Simulation summary

DFT (PBEsol) gives ordered Sc0.5In0.5N [P3m1, trigonal] a lowest optical phonon at the zone centre (negative if imaginary) of 121.7 cm⁻¹, a mean electronic relative permittivity of 6.918 and a long-wavelength refractive index (mean over directions) of 2.630.

DFT (r2SCAN) predicts that Sr2GeSi2 [C2/m, monoclinic] has a field gradient Vzz (Ge) of 10.7 ×10²¹ V/m², a field gradient's asymmetry (Ge) of 0.85, a quadrupole coupling size (Ge) of 50.8 MHz and a highest NQR line (Ge) of 7.95 MHz.

DFT (r2SCAN) gives C on Si's site next to interstitial N in diamond cubic Si [Fd-3m] a binding energy (positive if they attract) (C_Si(0) + N_i(+1) → C_Si–N_i(+1)) of 0.75 eV, a binding energy (positive if they attract) (C_Si(0) + N_i(0) → C_Si–N_i(0)) of 0.82 eV and a binding energy (positive if they attract) (C_Si(0) + N_i(-1) → C_Si–N_i(-1)) of 0.72 eV.

DFT (r2SCAN) gives Ru15PtB24 [P3m1] a density of 8.67 g/cm³, an energy above competing phases of 32 meV/atom, a cohesive energy of 6.53 eV/atom and a states at Fermi level of 0.25 per eV per atom.